DFT results

| Formula | Space group | Case | Functional | Result |
|---|---|---|---|---|
| PmTaBr$_8$ (promethium tantalum bromide) | P-1 | - | r²SCAN+rVV10 | formation energy from the elements -1.5 eV/atom |
| Na2MgSiO4 | Pna21 | at 300 K | r2SCAN | upper cut-off frequency enclosing 90% of the integrated spectral thermal conductivity κ(ω) for 100 nm grains 318 cm-1 |